Computed values

crystal, symmetry, functional, result
HfTi2V, P4/mmm, DFT-r2SCAN, modulus of rigidity 52.7 GPa; tensile modulus 137 GPa; Poisson's ratio (μ) 0.30; mass density 7.50 g/cc; inverse volume compressibility 112 GPa; universal elastic anisotropy (A_U) 0.25
Zn2Ir3Mn, "Cmmm, #65", DFT-r2SCAN, modulus of rigidity 104 GPa; tensile modulus 271 GPa; Poisson's ratio (μ) 0.31; mass density 15.6 g/cc; inverse volume compressibility 233 GPa; universal elastic anisotropy (A_U) 0.80
Ta2AgNaO6, "C2/m, #12", DFT-r2SCAN, modulus of rigidity 33 GPa; tensile modulus 87 GPa
Zn5PdCa6, "Cmmm, #65", DFT-r2SCAN, modulus of rigidity 21.5 GPa; tensile modulus 54.6 GPa; Poisson's ratio (μ) 0.27; mass density 3.91 g/cc; inverse volume compressibility 39.7 GPa; universal elastic anisotropy (A_U) 0.39